Q: What does r2SCAN+rVV10 give for monoclinic NbSeSCl2 in C2/m?
A: The total spin moment is 0.00 μB/formula unit.

Q: What does r2SCAN+rVV10 give for Na2Sn3S4 in R-3m?
A: The total spin moment is 0.00 μB/formula unit.

Q: What does r²SCAN give for rhombohedral Zr2H3S2 in R3m (remark: the magnetic order is undecided)?
A: The total spin moment is 0.3 μB/formula unit.

Task: estimate the r²SCAN result for orthorhombic Mn3FeV2Al2 in Fmmm (remark: doubtful; another spin order may be lower).
Answer: total spin moment 7.57 μB/formula unit